Simulation summary

DFT-LDA predicts that Ba₂YGaTe₅ (space group Cmc2₁) has a volume of the conventional unit cell (36 atoms) of 1187 Å³ and a volume per atom of 32.98 Å³.

GGA-PBEsol predicts that CsCl-type ZrPd has a volume of the conventional unit cell of 36.21 Å³ and a number of atoms in the cell of 2.

r²SCAN+rVV10 gives Ga2Se (space group I41/amd) a volume of the conventional unit cell (Z = 4) of 291.7 Å³.

PBE+D3(BJ) predicts that VNbAs₂Br₂ (space group Cm) has a volume of the conventional unit cell of 248.7 Å³, a number of formula units Z of 2 and a volume per atom of 20.72 Å³.

r²SCAN predicts that CdGa₂SiP₄ (space group P4̄2m) has a volume of the conventional unit cell (Z = 1) of 166.3 Å³ and a volume per atom of 20.79 Å³.

GGA-PBEsol gives Sr₃PtO₄ (space group I4/mmm) a volume of the conventional unit cell (16 atoms) of 245.1 Å³ and a volume per atom of 15.32 Å³.

DFT-LDA predicts that half-Heusler TiNiGe (space group F-43m) has a volume of the conventional unit cell of 169.9 Å³ and a number of atoms in the cell of 12.

r²SCAN predicts that ZnGaAlS₄ (space group I4̄) has a volume of the conventional unit cell (14 atoms) of 292.9 Å³.

r²SCANh gives β-Ge3N4 (space group P63/m) a volume of the conventional unit cell (Z = 2) of 171.2 Å³.

EAM (force field) gives Pd4PtNi5 (space group C2/m) a volume of the conventional unit cell (Z = 2) of 259.1 Å³ and a volume per atom of 12.95 Å³.

DFT-LDA gives Ba₂PTaO₆ (space group P4/mmm) a volume of the conventional unit cell of 130.6 Å³, a number of atoms in the cell of 10 and a volume per atom of 13.06 Å³.

Stillinger-Weber (force field) predicts that Cd₂ZnS₃ (space group P6₃mc) has a volume of the conventional unit cell (12 atoms) of 275.9 Å³.

GGA-PBEsol predicts that Si₃Ge₇C₂ (space group Cm) has a volume of the conventional unit cell (24 atoms) of 438.8 Å³.

r²SCAN+SOC predicts that In₃Ag₂Co₂Sb₃ (space group P3m1) has a volume of the conventional unit cell (10 atoms) of 212.7 Å³ and a volume per atom of 21.27 Å³.

GGA-PBE predicts that YPtGa (space group Pnma) has a volume of the conventional unit cell (12 atoms) of 237.2 Å³.

GGA-PBEsol predicts that LiMg2P2 (space group I4/mmm) has a volume of the conventional unit cell (Z = 2) of 193.1 Å³ and a volume per atom of 19.31 Å³.

SevenNet-l3i5 (machine-learned potential) predicts that Al₂AsN (space group Cm) has a volume of the conventional unit cell of 253.9 Å³ and a number of atoms in the cell of 16.

PET-OMAD-S (machine-learned potential) gives Ga₄BNP₄ (space group Cm) a volume of the conventional unit cell (Z = 2) of 323.8 Å³.

BLYP gives AuCl3 (space group P21/c) (remark: it relaxed far from the starting structure) a volume of the conventional unit cell of 1610 Å³ and a number of atoms in the cell of 16.

r²SCAN predicts that CsK6NaGe4Si4 (space group P21/c) has a volume of the conventional unit cell (32 atoms) of 1144 Å³.

GGA-PBEsol predicts that LaNiSn (space group P4/nmm) has a volume of the conventional unit cell (6 atoms) of 132.3 Å³.

r²SCAN+rVV10 predicts that C₁₂H₁₄N₄O₆ (space group P1̄) has a volume of the conventional unit cell (72 atoms) of 656.6 Å³ and a volume per atom of 9.120 Å³.

HSE gives Sr₃Ti₂GeO₉ (space group P3̄m1) a volume of the conventional unit cell (15 atoms) of 172.5 Å³.

r²SCAN+rVV10 predicts that Zr₃SiO₈ (space group I4̄2m) has a volume of the conventional unit cell of 256.3 Å³ and a number of formula units Z of 2.